r2SCAN+rVV10 predicts that HfZr2Cl6 in Cm has a volume of the conventional unit cell (Z = 2) of 381.2 Å³.
r2SCAN meta-GGA predicts that MoFeSn in F-43m has a cell volume of 199.6 Å³ and a number of formula units Z of 4.
SevenNet-l3i5+D3(BJ) (machine-learned potential) predicts that YScO2S in P4mm has a unit cell volume (5 atoms) of 84.31 Å³.
PBE+U predicts that V4Sn2O9F2 in C2/m has a cell volume of 430.4 Å³ and a number of atoms in the cell of 34.